MoSe4Ta (space group P-6m2), As atom occupying a Se lattice site (AsSe) (next to 3 Ta), 1 of 16 replaced | r²SCAN+rVV10 (remark: doubtful: it includes the strain energy of another functional's geometry) | ΔE_sub 1.79 eV
ordered In1.5Ga0.5O3 (space group R3), Al atom occupying a Ga lattice site (AlGa), 1 of 4 replaced | DFT-LDA (remark: doubtful: it includes the strain energy of another functional's geometry) | ΔE_sub -2.90 eV
AuGaAl (space group R-3m), Cu substituting for Au, 1 in 8 | PET-MAD-S 1.6 (machine-learned potential) | ΔE_sub 0.66 eV
wurtzite AlAs (space group P63mc), Se substituting for As, 1 in 18 | DFT (PBEsol) (remark: doubtful) | ΔE_sub 0.39 eV
GaAlPAs (space group Pmm2), In substituting for Al, 1 in 8 | DFT-LDA | ΔE_sub 0.81 eV
ordered Zn0.5Cd0.5Ge0.5Si0.5O3 (space group R3), Cu atom occupying a Cd lattice site (CuCd), 1 of 4 replaced | r2SCAN meta-GGA | ΔE_sub 1.84 eV
IrCoCu2Al4 (space group Cmm2), Ni substituting for Co, 1 in 4 | MACE-MPA-0 (machine-learned potential) | ΔE_sub -0.08 eV
Ba3Hf2O9Zr (space group P4/mmm), Bi atom occupying a Hf lattice site (BiHf), 1 of 4 replaced | DFT (PBEsol) (remark: doubtful) | ΔE_sub 8.30 eV